Task: estimate the r²SCAN+rVV10 result for NaSi3As3 (space group Pbam).
Answer: unit cell volume (Z = 4) 646.8 Å³

Q: What does r²SCAN+rVV10 give for MgZn₂Be₂Te₅ (space group R3m)?
A: The cell volume V (hexagonal axes, 30 atoms) is 802.8 Å³ and the volume per atom is 26.76 Å³.